DFT results

## K$_4$Na$_2$BiP (P$\bar{6}$m2, No. 187)
r²SCAN+rVV10 shifted to the HSE06 gap results
refractive index at 589 nm (across c): 3.53
refractive index at 589 nm (along c): 3.20